Simulation summary

With r2SCAN shifted to the HSE06 gap, we obtain for ZnHfN₂ in I4₁/amd an ordinary index no at 589 nm (E ⊥ c) of 2.95 and an index of refraction along c at a wavelength of 589 nm of 2.90.
Calculations on Cs4CuAuAs2 in C2/m with r2SCAN+rVV10 shifted to the HSE06 gap yield a refractive index at 589 nm for light polarized along b of 2.59, a refractive index (589 nm, nearly ⊥ bc plane) of 3.15 and a refractive index n for 589 nm light polarised at 9° to the c axis of 3.66.
Calculations on BaAsSe₂F in P1̄ with r2SCAN+rVV10 shifted to the HSE06 gap yield a principal refractive index at 589 nm (48° from b) of 2.47, a principal refractive index at 589 nm (42° from b) of 2.51 and a n(589 nm) at 20° from the a axis of 2.91.
Calculations on Ba₃GaSb₃ in Pnma with r2SCAN+rVV10 shifted to the HSE06 gap yield a n (E ∥ a, λ = 589 nm) of 3.64, a refractive index at 589 nm for light polarized along b of 3.71 and an index of refraction along c at a wavelength of 589 nm of 3.64.
Calculations on C₉H₁₆B₉CoP₂ in P1̄ with r2SCAN+rVV10 shifted to the HSE06 gap yield a refractive index n for 589 nm light polarised at 20° to the c axis of 2.01, a n(589 nm) at 17° from the a axis of 2.03 and a principal refractive index at 589 nm (33° from b) of 2.25.
Calculations on K₃Pm₂DyS₆ in C2/m with r2SCAN+rVV10 shifted to the HSE06 gap yield a refractive index at 589 nm normal to the ab plane of 2.18, a refractive index at 589 nm for light polarized along b of 2.32 and a n (E ∥ a, λ = 589 nm) of 2.32.
Calculations on RbCuCdO₂ in P2/c with r2SCAN shifted to the HSE06 gap yield a refractive index (589 nm, nearly ⊥ bc plane) of 1.96, a refractive index at 589 nm for light polarized along b of 2.05 and a refractive index n for 589 nm light polarised at 4° to the c axis of 2.18.
Calculations on SrMgAmRuO₆ in Pc with r2SCAN shifted to the HSE06 gap yield an index of refraction along c at a wavelength of 589 nm of 2.87, a refractive index at 589 nm for light polarized along b of 3.01 and an index of refraction for 589 nm light polarized perpendicular to the bc-plane of 3.31.
With r2SCAN+U shifted to the HSE06 gap, we obtain for Ra2MnB6O12 in R-3 an ordinary index no at 589 nm (E ⊥ c) of 1.74 and an index of refraction along c at a wavelength of 589 nm of 1.65.
Calculations on Cs₄La₃YS₈ in R3̄m with r2SCAN+rVV10 shifted to the HSE06 gap yield an ordinary index no at 589 nm (E ⊥ c) of 2.28 and an index of refraction along c at a wavelength of 589 nm of 2.19.
Calculations on FeUO₄ in Pca2₁ with r2SCAN+U shifted to the HSE06 gap yield a n (E ∥ a, λ = 589 nm) of 2.61, a refractive index at 589 nm for light polarized along b of 2.51 and an index of refraction along c at a wavelength of 589 nm of 2.40.
With r2SCAN shifted to the HSE06 gap, we obtain for BaBe₂(PO₄)₂ in P3̄m1 an ordinary index no at 589 nm (E ⊥ c) of 1.59 and an index of refraction along c at a wavelength of 589 nm of 1.61. Experimentally, BaBe2(PO4)2 (minjiangite, P6/mmm) has a refractive index of 1.587 (single crystal, at 589 nm, in the basal plane) and a refractive index of 1.602 (single crystal, at 589 nm, along c).